Computed values

Within r²SCAN+U, Fe3AlO6 (P-31c) is found to have an atomic volume of 9.9 Å³ per atom. Within PET-OMat-S (machine-learned potential), rock-salt PbSe (Fm-3m) (+4.5% uniaxial strain along [001], other dimensions held) is found to have a total energy per atom referenced to zero strain of 16.91 meV per atom and a tension-positive uniaxial stress of 3.686 GPa. Within r²SCAN, F6 Ga1 Ta1 (Fm-3m, #225) is found to have an atomic volume of 23.2 Å³ per atom. Ba2 I1 N1 (R-3m, #166) was studied in G0W0 from r²SCAN (with r²SCAN's spin-orbit coupling added), where its theoretical smallest direct gap from G0W0 with spin-orbit coupling equals 2.07 eV and its theoretical minimum direct gap minus fundamental gap from G0W0 with spin-orbit coupling equals 0.00 eV.